LAK run on ScInAlN3 (space group P3m1, #156) finished: unit-cell volume (Z = 1) = 65.90 Å³
r²SCAN+rVV10 run on Ti3NbSe8 (space group P-3m1, #164) finished: volume of the unit cell = 265.4 Å³, number of formula units Z = 1
r²SCAN run on Ta3Co2Au3 (space group P4/mmm, #123) finished: conventional cell volume (8 atoms) = 127.4 Å³
PBEsol run on Ti5Cu3Al2 (space group P3m1, #156) finished: unit cell volume (Z = 1) = 149.0 Å³, volume per atom = 14.90 Å³
PBEsol run on FeTe (space group P6_3/mmc, #194) finished: conventional cell volume = 69.11 Å³, number of atoms in the cell = 4, volume per atom = 17.28 Å³
r²SCAN run on La6N5 (space group C2/m) finished: cell volume (Z = 2) = 447.7 Å³, volume per atom = 20.35 Å³
PET-MAD-S 1.6 (machine-learned potential) run on β-Po finished: unit-cell volume (hexagonal axes) = 110.3 Å³, number of atoms in the cell = 3
AM05 run on SiO2 (space group P6_222, #180) finished: cell volume = 124.4 Å³, number of formula units Z = 3
HSE12s run on Zr4Ti2VBi (space group Amm2, #38) finished: cell volume = 331.0 Å³, number of formula units Z = 2
MACE-MPA-0 (machine-learned potential) run on CdInPSe (space group R3m, #160) finished: unit-cell volume (hexagonal axes) = 335.0 Å³, number of atoms in the cell = 12
SevenNet-0 (machine-learned potential) run on WCu2Ni (space group I4/mmm, #139) finished: unit cell volume (Z = 2) = 100.5 Å³
r²SCAN run on Pd3CdH (space group Pm-3m, #221) finished: conventional cell volume (Z = 1) = 65.80 Å³, volume per atom = 13.16 Å³